Calculated properties

Formula & Space group & Method & Remark & Unit cell volume [Å³] & Number of atoms in the cell \\
\hline
tetragonal Mn$_2$AlIn & P4/mmm & r2SCAN & doubtful & 64.70 & 4 \\